First-principles data

Q: What does MACE-MPA-0 (machine-learned potential) give for C6H10Cl4N4Ni (No. 2) (remark: doubtful: it includes the strain energy of another functional's geometry)?
A: The formation enthalpy is -0.22 eV atom⁻¹.

Q: What does r2SCAN+D4 give for cubic perovskite strontium metasilicate (under an applied pressure of 10 GPa)?
A: The lowest ω_opt(Γ) (< 0 if imaginary) is 277.8 cm⁻¹, the mean clamped-ion dielectric constant is 3.640, the static refractive index n(0) averaged over directions is 1.908 and the signed birefringence (n_ε − n_ω) is 0.000.
In the lab, SrSiO3 (monoclinic) at ambient pressure shows a refractive index of 1.637 (at 589 nm, larger of two listed indices).

Task: estimate the DFT-r2SCAN result for Sc2PdAl8 (No. 123).
Answer: unscreened Drude ħω_p 4.93 eV, lowest unscreened intraband plasma energy over electric-field directions 3.21 eV, lowest plasmon energy 15.88 eV, solar absorptance at zero transmittance 41 %, light transmittance τ_v of a 10 nm layer 15 % and bandwidth of hyperbolic dispersion 0.00 eV

Task: estimate the DFT-r2SCAN result for LaPd2PtP (No. 129).
Answer: Fermi-level density of states g(E_F) in the presence of SOC 0.39 per eV per atom

Q: What does DFT-r2SCAN give for Na5Ti2F13 (No. 12)?
A: The formation energy relative to the convex hull is 37 meV per atom, the energy of cohesion is 4.69 eV atom⁻¹ and the crystal density is 3.13 g/cm^3.

Q: What does DFT-PBEsol give for InAl4As4Sb (Imm2)?
A: The bulk modulus B_0 is 64 GPa.

Q: What does r2SCAN+rVV10 give for a film of Mg2Sn(110) on KBr(110), lattice match 2?
A: The work of interfacial separation is 0.566 J m-2, the minimum interfacial distance is 2.92 angstrom and the interface dipole potential is 2.07 eV.

Task: estimate the PET-OMat-S (machine-learned potential) result for VNi (No. 123).
Answer: C44 124.1 GPa, highest phonon frequency at q = 0 for the cell used in the calculation 301.1 cm⁻¹, VRH Poisson's ratio 0.304, speed of sound (longitudinal, polycrystalline) 6.347 km s⁻¹, polycrystalline shear wave velocity 3.365 km s⁻¹ and Θ_D (elastic) 491.0 K